{"formula": "ScAlO3(010) surface", "sg": "P21/m", "case": "8.1 Å film", "xc": "GGA-PBEsol", "surface energy [J/m2]": 1.58}
{"formula": "Sb2Te2Se", "sg": "R3m", "case": "p-type transport", "xc": "HSE06 + spin-orbit coupling", "Seebeck coefficient at 900 K (doping 1e+19 per cm³) [μV/K]": 225, "Seebeck coefficient at 900 K (doping 1e+20 per cm³) [μV/K]": 248, "Seebeck coefficient at 900 K (doping 1e+21 per cm³) [μV/K]": 101}